r2SCAN + spin-orbit coupling predicts that Ti2CrRh5 [Pbam] has a MAE density of 0.11 MJ/m³, a magnetic hardness parameter κ of 1.30, a theoretical maximum energy product of 16 kJ/m³ and a spin magnetization of 0.29 T. r2SCAN + spin-orbit coupling predicts that Na2FeSe2 [Ibam] has a MAE density of 0.24 MJ/m³ and a magnetic anisotropy energy (MAE) of 0.17 meV per magnetic atom. r2SCAN + spin-orbit coupling gives the titanium chromium silicide TiCrSi [P-62m, no. 189] a MAE density of -0.42 MJ/m³, a magnetic anisotropy energy (MAE) of -0.11 meV per magnetic atom and a spin magnetization of 0.36 T. r2SCAN + spin-orbit coupling gives the iron cobalt germanide Fe3Co4Ge [P4/mmm, no. 123] a MAE density of -0.072 MJ/m³, a magnetic anisotropy energy (MAE) of -0.0060 meV per magnetic atom and a spin magnetization of 1.99 T. r2SCAN + spin-orbit coupling gives intermetallic Nb2V3Mn [P6_3/mmc, no. 194] a MAE density of -0.80 MJ/m³ and a magnetic anisotropy energy (MAE) of -0.44 meV per magnetic atom. r2SCAN + spin-orbit coupling gives intermetallic V3WMn2 [P4/mmm, no. 123] a MAE density of -1.59 MJ/m³ and a magnetic anisotropy energy (MAE) of -0.16 meV per magnetic atom. r2SCAN + spin-orbit coupling predicts that the manganese cobalt copper nitride MnCo2CuN [P4/mmm, no. 123] has a MAE density of -2.01 MJ/m³, a magnetic anisotropy energy (MAE) of -0.23 meV per magnetic atom and a spin magnetization of 1.43 T. r2SCAN + spin-orbit coupling predicts that the manganese iron cobalt germanide Mn4FeCo10Ge5 [R-3m, no. 166] has a MAE density of -0.011 MJ/m³ and a spin magnetization of 1.32 T.